DFT results

1. ZnSnP14 in Pnma, interstitial H: HSE06 transition level above valence band (+1/-1) 1.42 eV, transition level below conduction band (+1/-1) 0.47 eV
2. ZnNiSiO4 in Cmcm: r2SCAN+U magnetic moment 0.00 μB/atom
3. cubic LiZnSb, calculated at 300 K: r²SCAN frequency below which heat is carried in 100 nm grains (50%) 59 cm-1, frequency below which heat is carried in 100 nm grains (90%) 96 cm-1
4. RbAuTe in P63/mmc, As substituting for Te, 1 in 8: B1WC computed gap between filled and empty levels 0.000 eV
5. strontium cadmium germanide SrCdGe in Pnma: r²SCAN field gradient Vzz (Sr) 1.98 ×10²¹ V/m², field gradient's asymmetry (Sr) 0.43, quadrupole coupling size (Sr) 14.6 MHz, highest NQR line (Sr) 2.40 MHz, field gradient Vzz (Cd) 4.00 ×10²¹ V/m², field gradient's asymmetry (Cd) 0.20
6. intermetallic Ba3Au2In9 in Immm: r²SCAN reflectance (450 nm) 63 %, reflectance (550 nm) 62 %, reflectance (633 nm) 62 %, reflectance (650 nm) 62 %
7. Nb4GeB2P in P-6m2: r²SCAN (remark: metallic, and in good metals electrons carry most of the heat) bulk over shear modulus 1.72, longitudinal sound speed 7.03 km/s, transverse sound speed 4.02 km/s, mean sound speed 4.47 km/s, Debye temperature 545 K, minimum lattice thermal conductivity 1.4 W/(m K)
8. In3AlP3As in Amm2: LDA volume 24.2 Å³/atom
9. intermetallic ZrIr2Zn in Fm-3m, (110) slab, 6.6-Å-thick slab: PET-OMat-S (machine-learned potential) surface energy 1.81 J/m2
10. Fe3NbV2(PO4)6 in R3: r2SCAN+U elastic constant (C15) -2.1 GPa
11. Mo6SbS8 in R-3: r²SCAN unscreened plasma energy of free electrons 1.50 eV, least unscreened plasma energy over polarisations 1.14 eV, lowest plasmon 22.06 eV, sunlight absorbed by an opaque piece 55 %, daylight through a 10 nm film 27 %, width of hyperbolic range 0.00 eV
12. Pt, (111) biaxial strain, ε = +1.5%: MEAM (force field) energy relative to the unstrained cell 6.722 meV/atom, mean in-plane stress, positive in tension 4.615 GPa